{"compound": "Ba2FeH6", "space_group": "Fm-3m", "method": "PBE", "cell volume V [Å³]": 489.2, "number of atoms in the cell": 36}